[r2SCAN+rVV10] La2Sb (I4/mmm): unit cell volume (Z = 4) = 389.9 Å³
[MACE-MPA-0 (machine-learned potential)] Cu5S4Te (R3m): unit cell volume (hexagonal axes) = 579.4 Å³, number of formula units Z = 3, volume per atom = 19.31 Å³
[MACE-MPA-0 (machine-learned potential)] trigonal intermetallic CoCu (P3m1, No. 156): unit cell volume = 45.70 Å³, number of atoms in the cell = 4, volume per atom = 11.42 Å³
[DFT-LDA] tetragonal vanadium gallium germanide (V4GaGe3) (I4/mcm, No. 140): unit cell volume (Z = 4) = 425.9 Å³, volume per atom = 13.31 Å³
[rVV10] TiFeI6 (R3): unit cell volume (hexagonal axes) = 833.7 Å³, number of atoms in the cell = 24
[GGA-PBEsol] Li4Ti2SiGeO10 (P-4m2): unit cell volume = 186.3 Å³, number of formula units Z = 1
[r²SCAN] tetragonal intermetallic Zr3Ga2 (P4/mbm, No. 127): unit cell volume (Z = 2) = 199.9 Å³
[PET-OMat-S (machine-learned potential)] rhombohedral intermetallic IrPd (R-3m, No. 166): unit cell volume (hexagonal axes) = 178.2 Å³, number of formula units Z = 6
[MACE-MPA-0 (machine-learned potential)] orthorhombic Li4GeO4 (Cmcm, No. 63): unit cell volume (Z = 4) = 364.2 Å³, volume per atom = 10.12 Å³
[PET-OMat-S (machine-learned potential)] tetragonal SrLa2Te2F4 (I4/mmm, No. 139): unit cell volume = 386.5 Å³, number of formula units Z = 2
[r2SCAN+U] NaFe2O3 (P21/m): unit cell volume (Z = 2) = 127.0 Å³
[r2SCAN+rVV10] Li3Ba6I14 (P3): unit cell volume (23 atoms) = 907.1 Å³
[r2SCAN+rVV10] trigonal lanthanum tin chloride (La2SnCl2) (P-3m1, No. 164): unit cell volume (5 atoms) = 152.6 Å³
[GGA-PBEsol] hexagonal intermetallic HfAuAl (P-6m2, No. 187): unit cell volume = 53.38 Å³, number of formula units Z = 1, volume per atom = 17.79 Å³
[PET-OMat-S (machine-learned potential)] CaMnSn (P4/nmm): unit cell volume = 152.3 Å³, number of formula units Z = 2, volume per atom = 25.39 Å³
[GGA-PBE] MgCoTi2O6 (R3): unit cell volume (hexagonal axes, 30 atoms) = 314.5 Å³, volume per atom = 10.48 Å³